Calculated properties

Crystal	Symmetry	System	Method	Remark	Result
monoclinic Cu$_6$Zn$_3$Ga	P2$_1$/m, #11	-	DFT-r2SCAN	-	bulk modulus 139 GPa
C3H4N6O	P21/c	-	r2SCAN+rVV10	-	C–H nearest-neighbor distance 1.09 Å; O–N nearest-neighbor distance 1.23 Å; shortest N–N distance 1.30 Å; C–N nearest-neighbor distance 1.31 Å
rhombohedral Ag$_3$AuS$_2$	R32, #155	-	DFT-r2SCAN	-	calculated band-gap energy 1.40 eV
trigonal Ga$_4$NP$_3$	P3m1, #156	+1% uniaxial strain along [1-100]	MACE-MPA-0 (machine-learned potential)	-	strain energy per atom 0.545 meV/atom; stress along the uniaxial loading direction (positive for tension) 0.925 GPa
monoclinic SrAg$_2$SiF$_8$	P2/m, #10	-	DFT-r2SCAN	-	calculated band-gap energy 2.54 eV
(100) tetragonal VCr$_7$ surface	I4/mmm, #139	8.0 Å film	DFT-HSE06	-	calculated band-gap energy 0.00 eV
tetragonal Rb$_2$V$_4$O$_9$	P4$_2$/m, #84	-	r2SCAN+U	-	mean Bader atomic volume of rubidium 27.5 Å3; mean Bader atomic volume of vanadium 8.0 Å3; mean Bader atomic volume of oxygen 16.8 Å3
monoclinic Zr$_2$Cr$_3$Fe	C2/m, #12	-	DFT-r2SCAN	-	per-atom electron population of the occupied Zr(4d) states 3.1; mean energy of the filled zirconium 4d states measured from the Fermi level -1.81 eV; per-atom electron population of the occupied Cr(3d) states 5.0; mean energy of the filled chromium 3d states measured from the Fermi level -2.03 eV; per-atom electron population of the occupied Fe(3d) states 6.6; mean energy of the filled iron 3d states measured from the Fermi level -2.84 eV
tetragonal RbNaO	P4/nmm, #129	-	DFT-r2SCAN	-	static k value 11.9
Sc2S3	Fddd	-	r2SCAN shifted to the HSE06 gap	-	calculated excess of the optical onset over the energy gap 0.81 eV; direct absorption edge (α = 10 μm⁻¹) 3.15 eV; α$_{dir}$(589 nm) 0.00 per μm; theoretical maximum power conversion efficiency of a 0.5 μm thick solar cell from direct absorption 6.1 %
trigonal Ti$_3$Mo$_2$Si$_3$C$_8$	P3m1, #156	-	DFT-PBEsol	-	density of states within about 0.4 eV of the Fermi energy 0.344 states/eV per atom; elastic modulus C$_{11}$ 300.0 GPa; elastic modulus C$_{12}$ 172.2 GPa; elastic modulus C$_{13}$ 120.4 GPa; elastic modulus C$_{33}$ 386.6 GPa; elastic modulus C$_{44}$ 4.12 GPa
Nb–Ta–O glass (23.7 at.% Nb, 4.9 at.% Ta and 71.4 at.% O)	-	-	r2SCAN+rVV10	a learned potential made the glass	average Born effective charge of Nb 6.44 e; average Born effective charge of O -2.56 e; average Born effective charge of Ta 6.51 e